Computed values

At the HSE level, BaHCl in P4/nmm shows a calculated least direct gap of 4.52 eV. According to r²SCAN, Na2TlInS4 in I-4 has a density of 3.77 g/cm³, an energy above competing phases of 20 meV/atom and a cohesive energy of 3.19 eV/atom. According to GGA-PBEsol, zinc-blende ZnTe (+0.5% biaxial strain in the (111) plane) has a transverse speed of sound in a polycrystal of 2.055 km/s and an elastic Debye temperature of 224.6 K. Experiment gives unstrained ZnTe (sphalerite, F-43m) a Debye temperature of 226 K (0 K). According to r²SCAN, Mn2C in Pnnm has a formation energy of -0.08 eV/atom. At the r²SCAN level, SrPt3P in P4/nmm shows a density of 12.68 g/cm³, an energy above competing phases of -23 meV/atom, a cohesive energy of 5.38 eV/atom and a states at Fermi level of 0.44 per eV per atom. At the GGA-PBEsol level, CdMgS2 in R3m shows an elastic constant C33 of 92.83 GPa, an elastic constant C44 of 15.20 GPa, a Poisson's ratio (Hill average) of 0.365, a longitudinal speed of sound in a polycrystal of 4.843 km/s, a transverse speed of sound in a polycrystal of 2.235 km/s and an elastic Debye temperature of 261.1 K. According to PET-OMAD-S (machine-learned potential), ZrTaC2 in P4/nmm has a volume of 11.7 Å³/atom. At the r²SCAN level, Ca2Ni3Ga in C2/m shows a density of 5.62 g/cm³, an energy above competing phases of 35 meV/atom, a cohesive energy of 3.76 eV/atom and a states at Fermi level of 0.55 per eV per atom. At the AM05 level, B2 YCu shows a density of states within about 0.2 eV of the Fermi level of 0.573 states/eV per atom and a mean Fermi velocity of 5.898 10⁵ m/s. At the GGA-PBE level, the (001) surface of CsPd2P2 in I4/mmm shows a surface energy of 0.25 J/m2. At the GGA-PBE level, Mg2Zr3Bi3 in P63/mcm shows a volume of 24.5 Å³/atom. At the PBEsol, at 300 K with vibrations level, U2OsC2 in I4/mmm shows a volume at 300 K with vibrations by PBEsol of 14.49 Å³ per atom.